DFT results

HSE06 predicts that Th3N4 (space group I-43d) has a total spin moment of 0.00 μB/formula unit. PBE+U gives SrGd2ZnSe5 (space group I4/mcm) a total spin moment of 0.00 μB/formula unit. PBEsol predicts that Fe2PtPdNi4 (space group Pmm2) (remark: another spin order may be lower) has a total spin moment of 9.35 μB/formula unit. r2SCAN+U+rVV10 gives Cs3TlV2Br9 (space group C2/m) a total spin moment of 0.00 μB/formula unit. HSE06 predicts that AlTa2O6 (space group P42/mnm) has a total spin moment of 0.00 μB/formula unit. HSE06 gives Cd2V2O7 (space group C2/m) a total spin moment of 0.00 μB/formula unit. r2SCAN+rVV10 predicts that Fe3N4 (space group Fd-3m) (remark: another spin order may be lower) has a total spin moment of 1.38 μB/formula unit. PBE+D3(BJ) predicts that ScVAs3I3 (space group Pm) (remark: another spin order may be lower) has a total spin moment of 2.20 μB/formula unit. EV93 predicts that Co2IrPd (space group P21/m) (remark: another spin order may be lower) has a total spin moment of 4.47 μB/formula unit. r2SCAN predicts that Rb6Sn2O7 (space group P21) has a total spin moment of 0.00 μB/formula unit. PBE predicts that Sr2ZnF6 (space group I4/mmm) has a total spin moment of 0.00 μB/formula unit. r2SCAN predicts that Y2CoTi2N5 (space group Cm) (remark: the magnetic order is undecided) has a total spin moment of 1.06 μB/formula unit. r2SCAN gives Cu2MgMn3O8 (space group P4332) a total spin moment of 9.00 μB/formula unit. r2SCANh gives Sr23AgW7TcO48 (space group P-1) a total spin moment of 0.00 μB/formula unit. r2SCAN+U+rVV10 gives TlMnPuCl6 (space group P-31c) a total spin moment of 0.00 μB/formula unit. r2SCAN gives CoNiIr2 (space group I-4m2) a total spin moment of 0.00 μB/formula unit. r2SCAN predicts that CoCuZnGa (space group F-43m) has a total spin moment of 0.00 μB/formula unit. PBE gives Sr2SiSe4 (space group P21/m) a total spin moment of 0.00 μB/formula unit. r2SCAN predicts that Ti3Au2N2 (space group R-3m) has a total spin moment of 1.22 μB/formula unit. r2SCAN+rVV10 predicts that Heusler Co2MnSi has a total spin moment of 5.0 μB/formula unit. HSE06 gives Sr4TiCoO8 (space group Cmmm) (remark: other calculations of this phase find no net moment) a total spin moment of 1.00 μB/formula unit. r2SCAN+rVV10 predicts that C4H10CuN2O4 (space group C2/m) has a total spin moment of 0.00 μB/formula unit. r2SCAN+rVV10 gives Y2Mn3P4 (space group Pnma) a total spin moment of 0.00 μB/formula unit. r2SCAN+rVV10 gives Sc2Se3 (space group C2/m) a total spin moment of 0.00 μB/formula unit.